Simulation summary

Bi1 K3 Mg1 O6 Zn1 (C2) was studied in HSE06 hybrid DFT, where its lowest optical phonon at the zone centre (negative if imaginary) equals 104.0 cm⁻¹.
Within r2SCAN meta-GGA, Y2Ni4Ga3Ge (yttrium nickel gallium germanide) (P-4m2) is found to have a formation energy of -0.62 eV/atom.